| Crystal | Symmetry | Functional | Remark | net magnetization [μB/atom] |
|---|---|---|---|---|
| PuCl5F | Imm2 | r2SCAN+rVV10 | - | 0.50 |
| Tb4Y12As15Te | Im-3m | r2SCAN+rVV10 | 4f moments left out | 0.00 |
| Mn4GaC2P | P-6m2 | DFT-r2SCAN | - | 0.00 |
| Li2SnSe3 | Cc | DFT-r2SCAN | - | 0.00 |